{"compound": "BaAu₂SiSe₄", "space_group": "I222", "method": "hybrid DFT (HSE06)", "electronic permittivity": 6.45, "refractive index": 2.54, "birefringence": 0.265, "reflectance below the gap": 0.189, "electronic polarisability [Å³ per formula unit]": 33.2}
{"compound": "LiTl2MnCl5", "space_group": "Cmc21", "method": "r2SCAN+U+rVV10 shifted to the HSE06 gap", "onset of direct absorption at 1 per μm [eV]": 3.99, "theoretical onset above band gap [eV]": 0.30, "onset of direct absorption at 10 per μm [eV]": 4.93, "direct absorption at 589 nm [per μm]": 0.00, "efficiency of an ideal solar cell 0.5 μm thick by direct absorption [%]": 0.0}
{"compound": "Ba₈RhPd₂In", "space_group": "P2/m", "method": "DFT (r2SCAN)", "states at the Fermi level [per eV per atom]": 0.56}
{"compound": "LiSmSe₂", "space_group": "R3̄m", "method": "DFT-PBEsol", "net magnetic moment [μB per atom]": 1.25}